Simulation summary

Compound & Space group & System & Functional & Remark & Result \\
\hline
Ni2Pt2W & C2/m, no. 12 & - & SevenNet-0 (machine-learned potential) & doubtful: it relaxed to a cell whose proportions differ from the given one's by over 8% & lowest ω_opt(Γ) (< 0 if imaginary) 98.29 1/cm \\
Ga4PtIr3(110) surface & P4/mmm, no. 123 & 6.2 Å film & MACE-MPA-0 (machine-learned potential) & - & surface energy 1.28 J/m² \\
Al4NP3 & Amm2, no. 38 & neutral vacancy on the aluminum sublattice (next to 4 P), 32-atom cell, from the pure elements & PET-OMat-S+D3(BJ) (machine-learned potential) & - & formation enthalpy 3.56 eV \\
Hg6SSe2Te3 & Pmm2, no. 25 & - & Stillinger-Weber (force field) & without LO-TO splitting & ω_max(Γ) 327 1/cm \\
ScAlSiO5 & Pmma & - & r²SCAN & - & theoretical smallest direct band-gap energy E_g,dir 3.01 eV \\
a-Al2O3/crystalline TaZrC2 interface, interfacial oxygen 4.5 nm⁻² & - & - & r²SCAN & a learned potential made the glass & vacuum WF of the gate electrode with the dielectric removed 4.687 eV \\
chalcopyrite CuGaTe2 & I-42d & holes & HSE06 with spin–orbit coupling & - & peak τ-scaled power factor σS²/τ at 300 K 4.9 ×10¹⁰ W/(m K² s); peak τ-scaled power factor σS²/τ at 600 K 15 ×10¹⁰ W/(m K² s); peak τ-scaled power factor σS²/τ at 900 K 32 ×10¹⁰ W/(m K² s) \\
C10H4N2S6 & P-1, no. 2 & - & r2SCAN+rVV10 & - & per-atom electron population of the occupied C(2p) states 2.4; C 2p-band center vs. VBM (occupied states) -6.44 eV; per-atom electron population of the occupied H(1s) states 0.6; H 1s-band center vs. VBM (occupied states) -6.45 eV; per-atom electron population of the occupied N(2p) states 3.4; N 2p-band center vs. VBM (occupied states) -5.35 eV \\
SnZrO4 & P21/c, no. 14 & - & r²SCAN & - & bulk elastic modulus 210 GPa \\
PbCaO2S & P4mm, no. 99 & - & PBEsol & - & lowest ω_opt(Γ) (< 0 if imaginary) 94.14 1/cm \\
Cu2Zn4Ni & I4/mmm, no. 139 & on the lattice of NiAu4Cu2 & PBEsol & - & DOS within ~0.2 eV of E_F 0.360 states/eV per atom; highest spin magnetic moment among all atomic sites 0.000 μ_B \\
PtAg5 & - & (10-10) film, about 13 Å thick ({11-20} on the underlying hexagonal axes), with Cu for the outermost Ag & HISS & doubtful & work function 4.45 eV \\